First-principles data

tetragonal La2Rh4GeAs3 in No. 115 was studied in r2SCAN, where its E_form equals -1.04 eV per atom.

rhombohedral In2Ga3As2Sb3 in No. 160 was studied in r2SCAN, where its E_form equals -0.26 eV per atom.

Within r2SCAN, perovskite SrHfS3 is found to have an E_form of -2.10 eV per atom.

rhombohedral YZrN2 in No. 166 was studied in PBEsol, where its E_form equals -1.93 eV per atom.

ReMn2Ga in Fm-3m was studied in AM05, where its E_form equals -0.09 eV per atom.

Within BEEF-vdW, tetragonal AuAgSn4 in No. 119 is found to have an E_form of 0.04 eV per atom.

orthorhombic AcTaO4 in No. 36 was studied in r2SCAN, where its E_form equals -3.53 eV per atom.

trigonal Pb2ZnO3 in No. 164 was studied in SevenNet-0+D3(BJ) (machine-learned potential), where its E_form equals -1.03 eV per atom.